elpasolite Cl₆Cs₂NaTb by r²SCAN+rVV10 → Cv (T = 50 K) 127 J/(mol K), Cv (T = 100 K) 189 J/(mol K), Cv (T = 200 K) 229 J/(mol K), Cv (T = 298 K) 239 J/(mol K), Cv (T = 600 K) 247 J/(mol K), Cv (T = 1000 K) 248 J/(mol K)
Co₂PdPt (P4/nmm) by r²SCAN → distance to the convex hull 34 meV per atom, cohesion energy 4.87 eV atom⁻¹, electronic density of states at the Fermi level N(EF) 0.69 per eV per atom, unenhanced Sommerfeld coefficient γ 6.48 mJ/(mol K²), density 13.22 g/cc, DFT+SOC formation energy -0.059 eV atom⁻¹